Computed values

In2SnO5 [Cmcm]
functional: r2SCAN meta-GGA
elastic constant (C44): 61.4 GPa
elastic constant (C55): 72.1 GPa
elastic constant (C66): 23.9 GPa

BaAgPuSe3 [Cmcm]
functional: r2SCAN+rVV10
band centre from the valence band top (filled shells, Pu 5f): -0.96 eV
electrons per atom (filled shells, Se 4p): 4.8
band centre from the valence band top (filled shells, Se 4p): -2.94 eV

C15 ScIr2 [Fd-3m], (110) surface, ending in Ir over ScIr
functional: r2SCAN meta-GGA
work function: 4.8 eV

amorphous Mo44B40Co10W6
functional: r2SCAN meta-GGA
remark: a learned potential made the glass
harmonic heat capacity (100 K): 0.149 J/(g K)
harmonic heat capacity (150 K): 0.213 J/(g K)
harmonic heat capacity (200 K): 0.259 J/(g K)
harmonic heat capacity (250 K): 0.291 J/(g K)
harmonic heat capacity (300 K): 0.314 J/(g K)
harmonic heat capacity (400 K): 0.343 J/(g K)